DFT results

With DFT-r2SCAN, we obtain for Fe5AsTe3 in P4mm a modulus of rigidity of 29 GPa and a modulus of elasticity in tension of 72 GPa.

Calculations on In1 Zr5 in #65 with DFT-r2SCAN yield a modulus of rigidity of 35.9 GPa, a modulus of elasticity in tension of 95.7 GPa, a Poisson's ratio of 0.33, a volumetric mass density of 6.94 g cm⁻³, a bulk modulus (K) of 95.9 GPa and an AU of 1.4.

Calculations on N10 Na1 Sc7 Zr2 in #160 with DFT (LDA) yield a modulus of rigidity of 110 GPa and a modulus of elasticity in tension of 278 GPa.

Calculations on As3 Mg2 P1 Si2 in #5 with DFT-r2SCAN yield a modulus of rigidity of 34 GPa and a modulus of elasticity in tension of 87 GPa.

Calculations on Al3 Nb2 in #43 with DFT-r2SCAN yield a modulus of rigidity of 86.9 GPa, a modulus of elasticity in tension of 218 GPa, a Poisson's ratio of 0.26, a volumetric mass density of 5.45 g cm⁻³, a bulk modulus (K) of 149 GPa and an AU of 0.09.

Calculations on Al1 Ce2 Ni4 Si3 in #115 with DFT-r2SCAN yield a modulus of rigidity of 64 GPa and a modulus of elasticity in tension of 163 GPa.

With DFT-r2SCAN, we obtain for Ag1 Rh3 Zr8 in #123 a modulus of rigidity of 51.2 GPa, a modulus of elasticity in tension of 136 GPa, a Poisson's ratio of 0.33, a volumetric mass density of 8.01 g cm⁻³, a bulk modulus (K) of 130 GPa and an AU of 0.17.

Calculations on Al1 Mg14 Sn1 in #187 with DFT-r2SCAN yield a modulus of rigidity of 19 GPa and a modulus of elasticity in tension of 48.8 GPa.

With r2SCAN+rVV10, we obtain for BiSb7Te12 in C2/m a modulus of rigidity of 19.8 GPa, a modulus of elasticity in tension of 49.0 GPa, a Poisson's ratio of 0.23, a volumetric mass density of 6.50 g cm⁻³, a bulk modulus (K) of 28.3 GPa and an AU of 1.7.

With DFT-r2SCAN, we obtain for Co6 Sc5 Zr1 in #65 a modulus of rigidity of 68.5 GPa, a modulus of elasticity in tension of 170 GPa, a Poisson's ratio of 0.24, a volumetric mass density of 5.93 g cm⁻³, a bulk modulus (K) of 108 GPa and an AU of 0.04.

With DFT-r2SCAN, we obtain for Al1 Fe13 in #123 a modulus of rigidity of 62 GPa and a modulus of elasticity in tension of 167 GPa.

With DFT-r2SCAN, we obtain for La2 Mg1 Ni9 in #160 a modulus of rigidity of 50 GPa and a modulus of elasticity in tension of 132 GPa.

Calculations on Cu1 Pt2 S4 in #10 with DFT-r2SCAN yield a modulus of rigidity of 44.2 GPa, a modulus of elasticity in tension of 116 GPa, a Poisson's ratio of 0.31, a volumetric mass density of 7.71 g cm⁻³, a bulk modulus (K) of 100 GPa and an AU of 0.29.

Calculations on Ge6 Mn7 Y4 in #229 with DFT-r2SCAN yield a modulus of rigidity of 58.9 GPa, a modulus of elasticity in tension of 143 GPa, a Poisson's ratio of 0.21, a volumetric mass density of 6.29 g cm⁻³, a bulk modulus (K) of 81.9 GPa and an AU of 0.09.

Calculations on Ba2LaIrO6 in Fm-3m with DFT-r2SCAN yield a modulus of rigidity of 49.1 GPa, a modulus of elasticity in tension of 132 GPa, a Poisson's ratio of 0.34, a volumetric mass density of 7.37 g cm⁻³, a bulk modulus (K) of 138 GPa and an AU of 2.1.

Calculations on Ge2 Mg1 O6 Zn1 in #15 with DFT-r2SCAN yield a modulus of rigidity of 59.4 GPa, a modulus of elasticity in tension of 151 GPa, a Poisson's ratio of 0.27, a volumetric mass density of 4.97 g cm⁻³, a bulk modulus (K) of 96.4 GPa and an AU of 1.3.

With DFT-r2SCAN, we obtain for B1 cadmium oxide a modulus of rigidity of 53 GPa and a modulus of elasticity in tension of 143 GPa.

With DFT-r2SCAN, we obtain for Sr5InAl8 in R-3m a modulus of rigidity of 32.1 GPa, a modulus of elasticity in tension of 77.8 GPa, a Poisson's ratio of 0.21, a volumetric mass density of 3.54 g cm⁻³, a bulk modulus (K) of 45.1 GPa and an AU of 0.24.

With r2SCAN+U, we obtain for Cu3 Nb2 O12 Ti2 in #201 a modulus of rigidity of 113 GPa and a modulus of elasticity in tension of 292 GPa.

With DFT-r2SCAN, we obtain for In3 Ni2 Y2 in #12 a modulus of rigidity of 36.0 GPa, a modulus of elasticity in tension of 95.1 GPa, a Poisson's ratio of 0.32, a volumetric mass density of 7.38 g cm⁻³, a bulk modulus (K) of 88.0 GPa and an AU of 0.80.

With DFT-r2SCAN, we obtain for TlFeO2 in P21 a modulus of rigidity of 16 GPa and a modulus of elasticity in tension of 39 GPa.

Calculations on CaNb2O6 in C2/m with DFT-r2SCAN yield a modulus of rigidity of 51.8 GPa, a modulus of elasticity in tension of 133 GPa, a Poisson's ratio of 0.28, a volumetric mass density of 4.31 g cm⁻³, a bulk modulus (K) of 98.8 GPa and an AU of 0.91. Measurements on CaNb2O6 (Pbcn) find a density of 4.76 g/cm³ (from XRD lattice parameters).

With DFT-r2SCAN, we obtain for B6 Co20 V3 in #225 a modulus of rigidity of 116 GPa and a modulus of elasticity in tension of 301 GPa.

With DFT-r2SCAN, we obtain for Fe1 Ge1 Hf1 in #189 a modulus of rigidity of 85 GPa and a modulus of elasticity in tension of 213 GPa.

Calculations on Ge2 K2 O7 Zr1 in #15 with DFT-r2SCAN yield a modulus of rigidity of 42.1 GPa, a modulus of elasticity in tension of 104 GPa, a Poisson's ratio of 0.24, a volumetric mass density of 4.08 g cm⁻³, a bulk modulus (K) of 63.1 GPa and an AU of 0.77.

With DFT-r2SCAN, we obtain for Mg1 N3 Nb4 in #166 a modulus of rigidity of 117 GPa and a modulus of elasticity in tension of 301 GPa.

Calculations on columbite-type nickel metavanadate with r2SCAN+U+rVV10 yield a modulus of rigidity of 80 GPa and a modulus of elasticity in tension of 209 GPa.

With DFT-r2SCAN, we obtain for Nb1 Ni12 Zn3 in #123 a modulus of rigidity of 88.4 GPa, a modulus of elasticity in tension of 232 GPa, a Poisson's ratio of 0.31, a volumetric mass density of 9.15 g cm⁻³, a bulk modulus (K) of 202 GPa and an AU of 1.2.

Calculations on Hg2 Mg1 S3 in #36 with r2SCAN+rVV10 yield a modulus of rigidity of 15.4 GPa, a modulus of elasticity in tension of 42.5 GPa, a Poisson's ratio of 0.38, a volumetric mass density of 5.90 g cm⁻³, a bulk modulus (K) of 60.8 GPa and an AU of 0.26.

Calculations on Ga2 Pd4 Sc1 Zr1 in #187 with DFT-r2SCAN yield a modulus of rigidity of 42.4 GPa, a modulus of elasticity in tension of 116 GPa, a Poisson's ratio of 0.37, a volumetric mass density of 8.56 g cm⁻³, a bulk modulus (K) of 145 GPa and an AU of 0.21.

With DFT-r2SCAN, we obtain for Fe1 Mn1 Nb6 in #139 a modulus of rigidity of 35.3 GPa, a modulus of elasticity in tension of 97.9 GPa, a Poisson's ratio of 0.39, a volumetric mass density of 8.33 g cm⁻³, a bulk modulus (K) of 141 GPa and an AU of 0.79.

With r2SCAN+rVV10, we obtain for Ag2 Hg1 I2 S1 in #36 a modulus of rigidity of 6 GPa and a modulus of elasticity in tension of 16 GPa.